Calculated properties

Q: What does PBEsol give for CaCoRuAs$_2$ (space group I-4m2, No. 119)?
A: The ratio of the highest to the lowest resistivity by direction is 2.02, the phonon-limited resistivity at 300 K along the best direction is 31.86 μΩ cm, the resistivity at 300 K of a square wire 8 nm wide is 43.0 μΩ cm, the Drude lifetime of the electrons at 300 K is 6.9 fs, the plasma energy in PBEsol is 3.85 eV and the phonon-limited resistivity at 77 K by Ziman's formula is 9.50 μΩ cm.

Q: What does PBEsol give for Mg$_2$Rh (space group I4/mmm, No. 139)?
A: The ratio of the highest to the lowest resistivity by direction is 1.34, the phonon-limited resistivity at 300 K along the best direction is 5.33 μΩ cm, the resistivity at 300 K of a square wire 8 nm wide is 18.2 μΩ cm, the Drude lifetime of the electrons at 300 K is 25.9 fs, the plasma energy in PBEsol is 5.43 eV and the phonon-limited resistivity at 77 K by Ziman's formula is 1.01 μΩ cm.

Task: estimate the PBEsol result for FeSi-type ReSi.
Answer: ratio of the highest to the lowest resistivity by direction 1.00, phonon-limited resistivity at 300 K along the best direction 61.33 μΩ cm and resistivity at 300 K of a square wire 8 nm wide 77.0 μΩ cm

Task: estimate the PBEsol result for Ti$_2$SnC MAX phase.
Answer: ratio of the highest to the lowest resistivity by direction 2.28, phonon-limited resistivity at 300 K along the best direction 10.78 μΩ cm, resistivity at 300 K of a square wire 8 nm wide 20.7 μΩ cm, Drude lifetime of the electrons at 300 K 18.1 fs, plasma energy in PBEsol 4.52 eV and phonon-limited resistivity at 77 K by Ziman's formula 1.30 μΩ cm

Q: What does PBEsol give for YSc$_2$ZrN$_4$ (space group R3m, No. 160)?
A: The ratio of the highest to the lowest resistivity by direction is 1.54, the phonon-limited resistivity at 300 K along the best direction is 16.77 μΩ cm and the resistivity at 300 K of a square wire 8 nm wide is 36.6 μΩ cm.

Task: estimate the PBEsol result for YbCu$_2$Ge$_2$ (space group I4/mmm, No. 139).
Answer: ratio of the highest to the lowest resistivity by direction 1.50, phonon-limited resistivity at 300 K along the best direction 7.61 μΩ cm, resistivity at 300 K of a square wire 8 nm wide 16.9 μΩ cm, Drude lifetime of the electrons at 300 K 20.6 fs, plasma energy in PBEsol 4.92 eV and phonon-limited resistivity at 77 K by Ziman's formula 1.79 μΩ cm